Task: estimate the r2SCAN result for rock-salt NaF.
Answer: unit-cell volume 96.96 Å³ and number of formula units Z 4